Simulation summary

- Zr2GaSi (Amm2): r2SCAN meta-GGA field gradient Vzz (Ga) -3.26 ×10²¹ V/m², field gradient's asymmetry (Ga) 0.62, quadrupole coupling size (Ga) 13.5 MHz, highest NQR line (Ga) 7.15 MHz, field gradient Vzz (Si) -1.44 ×10²¹ V/m², field gradient's asymmetry (Si) 0.23